Computed values

LiBaIn2Cl5 [P-42m] by r2SCANh => unit cell volume 298.4 Å³, number of atoms in the cell 9
BaSrSnTiO6 [Pmmm] by MACE-MPA-0 (machine-learned potential) => unit cell volume 134.2 Å³, number of formula units Z 1
stephanite (Ag5SbS4) by SCAN => cell volume 844.8 Å³, number of atoms in the cell 40
Ca2PbCl6 [P-31m] by r2SCAN+D3(BJ) => volume of the conventional unit cell (9 atoms) 258.7 Å³, volume per atom 28.75 Å³
PrNi4B [P6/mmm] by DFT (PBE) => unit-cell volume (Z = 2) 155.5 Å³
Pb4S3Te [P1] by PET-OMAD-S (machine-learned potential) => cell volume V 220.4 Å³, number of formula units Z 1
Li2AlBS4 [I-4] by r2SCAN meta-GGA => unit cell volume (Z = 2) 277.6 Å³
Y3Sc2GaN6 [Cmmm] by PET-OMAD-S (machine-learned potential) => cell volume 304.7 Å³, number of formula units Z 2, volume per atom 12.70 Å³
Sr2PbAl3Ge3H3 [R3] by DFT-LDA => cell volume (hexagonal axes, 36 atoms) 659.3 Å³
GaHf2AsTe2 [P-4m2] by r2SCAN+rVV10 => conventional cell volume (6 atoms) 127.1 Å³
V2Fe3Pt3 [Pmmm] by MACE-MPA-0 (machine-learned potential) => volume of the unit cell 107.5 Å³, number of atoms in the cell 8, volume per atom 13.44 Å³
In2SnS5 [P1] by r2SCAN+rVV10 => conventional cell volume 227.8 Å³, number of formula units Z 1
1T-TaTe2 [P-3m1] by HSE06+D3(BJ) => unit-cell volume (3 atoms) 73.14 Å³
La3B2N5 [P2_1/c] by r2SCAN meta-GGA => volume of the conventional unit cell (Z = 8) 1097 Å³
Zr2PdSi2 [Immm] by r2SCAN+SOC => unit-cell volume (10 atoms) 169.8 Å³
YMo4N5 [P4/mmm] by PET-OMAD-S (machine-learned potential) => unit cell volume (10 atoms) 176.8 Å³, volume per atom 17.68 Å³